Simulation summary

double perovskite Ca2NiWO6, temperature: 300 | Boltzmann equation in the hybrid HSE06 | average phonon broadening relative to mode frequency at 300 K from the BTE with the HSE06 hybrid functional 2.27 % | relative coherence contribution to the lattice thermal conductivity at 300 K (BTE, HSE06) 10.45 %